delafossite CuInO2 (R-3m), self-trapped electron | DFT (r2SCAN) (remark: no self-trapped carrier was found) | trapping energy 0.00 eV
ordered Mg$_{0.25}$Cd$_{0.75}$Se (P-43m), self-trapped hole (STH) | r2SCAN+rVV10 (remark: no self-trapped carrier was found) | trapping energy 0.00 eV
paracostibite (CoSbS), electron trapped by its own lattice distortion | DFT (r2SCAN) (remark: no self-trapped carrier was found) | trapping energy 0.00 eV
Ba$_3$Nb$_2$O$_2$(PO$_4$)$_4$ (P-1), electron trapped by its own lattice distortion | DFT (r2SCAN) | trapping energy 0.99 eV | level below conduction band 2.06 eV | distortion energy 1.07 eV | hopping barrier 0.33 eV
ordered ZnTe$_{0.5}$Se$_{0.5}$ (Cm), electron trapped by its own lattice distortion | r2SCAN+rVV10 (remark: no self-trapped carrier was found) | trapping energy 0.00 eV
NH$_4$ScAs$_2$O$_7$ (P2$_1$/c), self-trapped hole (STH) | DFT (r2SCAN) (remark: The perfect crystal gains by a distortion that a defect or a carrier set off in another calculation, so it is probably unstable at 0 K, and these numbers are for the undistorted form) | trapping energy 0.95 eV | level above valence band 2.39 eV | distortion energy 1.44 eV
Sn(SO$_3$)$_2$ (P2$_1$/c), electron trapped by its own lattice distortion | DFT (r2SCAN) | trapping energy 0.78 eV | level below conduction band 2.21 eV | distortion energy 1.43 eV | hopping barrier 0.56 eV
Ba2HfO4 (I4/mmm), self-trapped hole | DFT (r2SCAN) | trapping energy 0.45 eV | level above valence band 1.42 eV | distortion energy 0.97 eV | hopping barrier 0.05 eV